First-principles data

La2CoMnO6 in P21/c
functional: r2SCAN+U
shear modulus μ: 77.1 GPa
Young modulus: 200 GPa
ν: 0.30
mass per unit volume: 6.84 g/cm3
hydrostatic bulk modulus: 164 GPa
universal elastic anisotropy index: 0.07

BaAl2P2 in P21/c
functional: DFT-r2SCAN
u_rms(Ba) along a at 298 K: 0.106 Å
rms displacement of Ba along the b axis at 298 K: 0.110 Å
square root of the c-axis mean-square displacement (MSD) of Ba at 298 K: 0.104 Å
u_rms(Al) along a at 298 K: 0.096 Å
rms displacement of Al along the b axis at 298 K: 0.089 Å
square root of the c-axis mean-square displacement (MSD) of Al at 298 K: 0.092 Å

CuAlTe2 in I-42d
functional: Boltzmann equation in r2SCAN
r2SCAN BTE coherent share of κ_lat at 300 K: 1.00 %
κL,max/κL,min (r2SCAN, 300 K): 1.01
lowest directional κL at 300 K (r2SCAN): 9.78 W/m-K
mean fractional phonon linewidth ⟨Γ/ω⟩ at T = 300 K from r²SCAN: 1.1 %
κl,avg (300 K, phonon BTE, r2SCAN): 9.86 W/m-K
observed: thermal conductivity = 0.032 W/(cm K) (chalcopyrite)

BaRh2SnSb in P4/nmm
functional: DFT-r2SCAN
max. atomic-sphere spin moment ms: 0.35 μB

GaAlSe3 in Cmc21, +2% uniaxial strain along [001]
functional: PET-OMat-S+D3(BJ) (machine-learned potential)
strain energy per atom: 2.874 meV/atom
uniaxial normal stress (compression negative): 1.944 GPa

Sn0.5Ge0.5O2 in P42/mnm, chemically disordered alloy
functional: DFT-r2SCAN
heat of mixing: 43.9 meV/atom
solid-solution interaction parameter W: 0.527 eV per shared site
mass per unit volume: 6.63 g/cm3
relative volume deviation from Vegard's law: 0.3 %

LaAg4ZnAl2 in R-3m
functional: DFT-r2SCAN
ρλ along the worst axis: 24.2 ×10⁻¹⁶ Ω m²

Fr2KTbI6 in Fm-3m
functional: r2SCAN+rVV10 shifted to the HSE06 gap
remark: 4f levels left out
long-wavelength refractive index: 1.85
ε_inf: 3.42
refractive index n (λ = 589 nm): 1.90
V-number: 21
photon energy hν at the 1 per micron onset of direct absorption: 4.53 eV
calculated energy difference ΔE (absorption onset minus band gap): 0.19 eV

HgCd2Te3 in Cmc21, Te on the Cd site (Te_Cd)
functional: r2SCAN+rVV10 with HSE06 band edges
(1+/2+) level relative to the valence band maximum: 0.12 eV
(1+/2+) level's depth below the conduction band minimum: 0.94 eV
(0/1+) level relative to the valence band maximum: 0.20 eV
(0/1+) level's depth below the conduction band minimum: 0.86 eV
(2-/0) level relative to the valence band maximum: 1.01 eV
(2-/0) level's depth below the conduction band minimum: 0.05 eV

Mg3ZnO4 in Pm-3m, O-site Cl (Cl_O), defect at 3d (0.5, 0, 0), synthesis conditions under which it forms most readily
functional: r2SCAN with HSE06 band edges
defect formation energy ΔHD,q (q = +1, EF = EV): 0.52 eV
defect formation energy ΔHD,q (q = 0, EF = EV): 4.69 eV

Cs2CdF5 in P4/mmm
functional: DFT-r2SCAN
unscreened Drude plasma energy: 0.68 eV
minimum Drude plasma frequency over polarization directions: 0.46 eV
energy of the lowest plasmon mode: 0.66 eV
interband absorption edge: 8.01 eV
transparency window width above the plasmon energy: 7.35 eV
αs (opaque sample): 85 %

CaY2SnO6 in R3
functional: DFT-r2SCAN
bulk modulus B: 138 GPa

Aurivillius-phase BaBi2Ta2O9 in I4/mmm, mobile holes (h⁺)
functional: r2SCAN+SOC
Seebeck coefficient α for a doping density of 1e+18/cm³ at 600 K: 735 uV/K
Seebeck coefficient α for a doping density of 1e+19/cm³ at 600 K: 536 uV/K
Seebeck coefficient α for a doping density of 1e+20/cm³ at 600 K: 340 uV/K
Seebeck coefficient α for a doping density of 1e+21/cm³ at 600 K: 153 uV/K

6H-Ba3Cr2MoO9
functional: r2SCAN+U
total magnetic moment per atom: 0.00 μ_B/atom

K2Pd3Ag in R-3m
functional: DFT-r2SCAN
unscreened Drude plasma energy: 3.53 eV
minimum Drude plasma frequency over polarization directions: 2.41 eV
localised surface plasmon Q factor (−ε1/ε2) for 633 nm light: 0.02
αs (opaque sample): 50 %
VLT (10 nm film): 32 %
spectral extent of optical hyperbolicity: 0.00 eV

PoSe2 in P-3m1, start: r²SCAN, carriers: holes
functional: G0W0 from r2SCAN, with spin-orbit coupling where it matters, at 300 K
m*_DOS (holes, G0W0): 1.24 m_e